DFT results

At the DFT-LDA level, ordered Hg₀.₂₅Zn₀.₇₅Se (space group P4̄3m, no. 215) shows a lowest optical phonon at the zone centre (negative if imaginary) of 36.76 cm⁻¹.